{"compound": "strontium nickel palladium antimonide (Sr2NiPd3Sb4)", "space_group": "#115", "method": "DFT (r2SCAN)", "interband imaginary permittivity ε″ at 0.5 eV": 90, "interband imaginary permittivity ε″ at 0.75 eV": 36, "interband imaginary permittivity ε″ at 1 eV": 32, "interband imaginary permittivity ε″ at 1.25 eV": 16, "interband imaginary permittivity ε″ at 1.5 eV": 11, "interband imaginary permittivity ε″ at 2 eV": 7.1}
{"compound": "actinium iridium selenide (Ac4Ir2Se)", "space_group": "#166", "method": "r2SCAN+rVV10", "interband imaginary permittivity ε″ at 3 eV": 11, "interband imaginary permittivity ε″ at 5 eV": 5.1}
{"compound": "hafnium titanium carbide (HfTi2C3)", "space_group": "#71", "method": "DFT (r2SCAN)", "interband imaginary permittivity ε″ at 0.5 eV": 32, "interband imaginary permittivity ε″ at 0.75 eV": 32, "interband imaginary permittivity ε″ at 1 eV": 26, "interband imaginary permittivity ε″ at 1.25 eV": 21, "interband imaginary permittivity ε″ at 1.5 eV": 18, "interband imaginary permittivity ε″ at 2 eV": 16}
{"compound": "magnesium bismuth sulfide (Mg2BiS)", "space_group": "#166", "method": "DFT (r2SCAN)", "interband imaginary permittivity ε″ at 0.5 eV": 1.1, "interband imaginary permittivity ε″ at 0.75 eV": 0.78, "interband imaginary permittivity ε″ at 1 eV": 0.64, "interband imaginary permittivity ε″ at 1.25 eV": 0.60, "interband imaginary permittivity ε″ at 1.5 eV": 3.5, "interband imaginary permittivity ε″ at 2 eV": 8.1}